Zr3MnIr2 in P4/mmm by r2SCAN meta-GGA -> net magnetic moment 0.00 μB per formula unit
PaAsSe in P4/nmm by r2SCAN meta-GGA (remark: doubtful; other calculations of this phase find no net moment) -> net magnetic moment 1.27 μB per formula unit
Ba2GaNbO6 in P6_3/mmc by r2SCANh -> net magnetic moment 0.00 μB per formula unit
Pa3NiAs6 in P4/nmm by r2SCAN meta-GGA -> net magnetic moment 0.00 μB per formula unit